Computed values

When Ga4AlPN6 (R3) is calculated with r2SCAN+rVV10, the unit cell volume (hexagonal axes, 36 atoms) is 400.8 Å³.